Ba3Sn2 in P43212 by DFT (r2SCAN) → heat capacity at 50 K and constant volume 84.5 J/(mol K), heat capacity at 100 K and constant volume 112.0 J/(mol K), heat capacity at 200 K and constant volume 121.0 J/(mol K), heat capacity at 298 K and constant volume 123.0 J/(mol K), heat capacity at 600 K and constant volume 124.5 J/(mol K), heat capacity at 1000 K and constant volume 124.5 J/(mol K)